Calculated properties

Q: What does r2SCAN+rVV10 and PBEsol give for KGd2CuSe4 (Cmcm)?
A: The static k value is 16.0.

Task: estimate the r²SCAN result for rhombohedral Mg$_2$CdZn$_2$Se$_5$ (No. 160).
Answer: static k value 8.5

Task: estimate the r²SCAN result for Sc2S3 (Fddd).
Answer: static k value 19.5

Q: What does r²SCAN give for delafossite LaCuO$_2$?
A: The static k value is 12.3.

Task: estimate the r²SCAN result for hexagonal SnTa$_2$MoSe$_3$S$_3$ (No. 173).
Answer: static k value 21.8

Q: What does r2SCANh give for LaAsS3 (Pna21)?
A: The static k value is 18.1.

Q: What does SOGGA11 give for cubic aluminum antimonide (No. 216) (remark: doubtful)?
A: The static k value is 14.0.
In experiments on AlSb (F-43m), the static permittivity is 11.21 (cubic).

Q: What does GGA-PBEsol give for monoclinic Mg$_2$Si$_2$PSbAs$_2$ (No. 5) (remark: doubtful)?
A: The static k value is 13.3.

Q: What does r2SCAN+U and HSE06 give for hexagonal FeInO$_3$?
A: The static k value is 14.3.

Q: What does r2SCAN+D3(BJ)-ATM give for Na3H2F (I4/mmm)?
A: The static k value is 6.6.

Q: What does r2SCANh give for Ba2HfTa2O6(BO3)2 (R-3)?
A: The static k value is 13.6.

Q: What does r²SCAN give for monoclinic Cu$_2$B$_2$Se$_3$S (No. 5)?
A: The static k value is 9.8.

Task: estimate the GGA-PBEsol result for hexagonal NaAlAsH (No. 186) (+1% uniaxial strain along [11-20]).
Answer: static k value 11.2

Task: estimate the r²SCAN result for SrBOF3 (P21/c).
Answer: static k value 9.4

Task: estimate the r²SCAN result for monoclinic SnTa$_2$O$_6$ (No. 15).
Answer: static k value 59.4

Q: What does GGA-PBEsol give for La4Ti3O12 (R-3) (+2.4% biaxial strain in the (11-20) plane, other dimensions held)?
A: The static k value is 128.2.

Task: estimate the GGA-PBEsol result for B2AsP (P-4m2) (3 + 3 superlattice) (remark: doubtful).
Answer: static k value 9.7

Q: What does r²SCAN give for NaO (P63/mmc) (at 3 GPa)?
A: The static k value is 5.6.

Task: estimate the GGA-PBEsol result for rhombohedral InSiP (No. 160) (remark: doubtful).
Answer: static k value 13.8

Q: What does GGA-PBEsol give for SrInAlTeSe3 (Aem2)?
A: The static k value is 11.5.

Q: What does r2SCAN and r2SCAN+rVV10 give for monoclinic ZnBeTe$_2$ (No. 8)?
A: The static k value is 9.3.

Task: estimate the r2SCAN+U, with HSE06's ε∞ result for spinel MnFe2O4 (Fd-3m) (remark: with the DFT code's ε∞).
Answer: static k value 15.9
Experimentally, it has a static permittivity of 9.3 (polycrystal, 298 K).

Q: What does GGA-PBEsol give for ScZn3InO6 (R3m) (at 4 GPa)?
A: The static k value is 12.3.

Q: What does r²SCAN give for trigonal MgZn$_2$O$_3$ (No. 156) (-1.2% uniaxial strain along [11-20])?
A: The static k value is 7.7.